{"compound": "C15 TiCr2", "method": "DFT-r2SCAN", "cell volume V [Å³]": 317.8, "number of atoms in the cell": 24, "volume per atom [Å³]": 13.24}